compound  symmetry  functional  volume [Å³ per atom]
triclinic ordered BiI₀.₅Br₂.₅  P1  rVV10  36.7